{"formula": "R3m GeTe(11-20) on Cc Cu2SiS3(010)", "xc": "r2SCAN+rVV10 with HSE06 band edges", "conduction band discontinuity ΔEc (positive if higher in GeTe) [eV]": -1.26}